Computed values

Cd$_{4}$HgS$_{3}$Te$_{2}$ (Cm); DFT (r2SCAN); unit-cell volume (20 atoms) 579.6 Å³